First-principles data

derived from DFT (r2SCAN) predicts that BaS3O9 (#44) has a band gap of the r2SCAN run from which G0W0 starts of 2.60 eV.